Simulation summary

MgZnSn (P6$_3$/mmc, no. 194) by GGA-PBEsol => lowest Γ-point phonon frequency excluding acoustic modes (imaginary reported as negative) 54.04 cm⁻¹